Simulation summary

Q: What does r2SCAN meta-GGA give for RbPbIO6 in P6322 (at 600 K)?
A: The phononic part of the thermal conductivity is 1.3 W m⁻¹ K⁻¹, the lattice thermal conductivity κ_pure of isotopically pure material is 1.3 W m⁻¹ K⁻¹, the κph with boundary scattering for 100 nm grains is 1.1 W m⁻¹ K⁻¹, the lattice thermal diffusivity (D_lat) is 0.60 mm²/s, the heat capacity at constant volume (Cv) is 2.14 MJ/(m³ K) and the heat-capacity-weighted anharmonic linewidth (% of frequency) is 4.8.

Q: What does r2SCAN meta-GGA give for Sc3Se3S in I4132, no. 214?
A: The bulk modulus K is 63 GPa.